First-principles data

crystal & symmetry & theory & result \\
\hline
Co2CuSnGe & Pmma & r²SCAN & hull distance 47 meV/atom; cohesive energy 4.09 eV atom⁻¹; density of states at the Fermi level 0.44 per eV per atom; Sommerfeld parameter γ from the bare DOS at E$_F$ 5.25 mJ/(mol K²); density 8.90 g/cm3; DFT+SOC formation energy 0.006 eV atom⁻¹ \\
Np$_2$Rb$_5$F$_{12}$ & C2/m, no. 12 & r²SCAN & hull distance 37 meV/atom; cohesive energy 4.71 eV atom⁻¹; density of states at the Fermi level 0.50 per eV per atom; Sommerfeld parameter γ from the bare DOS at E$_F$ 22.4 mJ/(mol K²); density 4.86 g/cm3; DFT+SOC formation energy -3.484 eV atom⁻¹ \\
UY$_3$N$_4$ & I4/mmm, no. 139 & r²SCAN & hull distance 16 meV/atom; cohesive energy 6.48 eV atom⁻¹; density of states at the Fermi level 0.29 per eV per atom; Sommerfeld parameter γ from the bare DOS at E$_F$ 5.44 mJ/(mol K²); density 7.94 g/cm3; DFT+SOC formation energy -1.866 eV atom⁻¹ \\
Cr$_4$Cu$_3$BiO$_{12}$ & Im-3, no. 204 & r2SCAN+U & hull distance 32 meV/atom; density of states at the Fermi level 0.20 per eV per atom; Sommerfeld parameter γ from the bare DOS at E$_F$ 9.6 mJ/(mol K²); density 6.81 g/cm3; DFT+SOC formation energy -1.604 eV atom⁻¹ \\